Calculated properties

Compound, Symmetry, Functional, Result
BaSr4Ag, #11, r2SCAN, (Vxx − Vyy)/Vzz at the Ba site 0.81; (Vxx − Vyy)/Vzz at the Ag site 0.61
ThTiPt4Al2, R-3m, r2SCAN, (Vxx − Vyy)/Vzz at the Th site 0.00; principal component of the electric field gradient at the titanium site 2.13 ×10²¹ V/m²; (Vxx − Vyy)/Vzz at the Ti site 0.00
lithium tetrafluoroaurate (LiAuF4), #15, r2SCAN, (Vxx − Vyy)/Vzz at the Li site 0.94; absolute value of the nuclear quadrupole coupling constant of lithium 0.039 MHz; highest nuclear quadrupole resonance frequency of lithium 0.022 MHz
BaCu3P3, #223, r2SCAN, (Vxx − Vyy)/Vzz at the P site 0.00
Sc6IrBi2, P-62m, r2SCAN, (Vxx − Vyy)/Vzz at the Bi site 0.00
CoIrPt, I4mm, r2SCAN, (Vxx − Vyy)/Vzz at the Co site 0.00
CsNa3Pb4Cl12, Im-3, r2SCAN+rVV10, (Vxx − Vyy)/Vzz at the Pb site 0.00; principal component of the electric field gradient at the chlorine site 6.58 ×10²¹ V/m²; (Vxx − Vyy)/Vzz at the Cl site 0.52; absolute value of the nuclear quadrupole coupling constant of chlorine 13.0 MHz; highest nuclear quadrupole resonance frequency of chlorine 6.78 MHz
Ba2Cu2Si, #166, r2SCAN+rVV10, (Vxx − Vyy)/Vzz at the Si site 0.00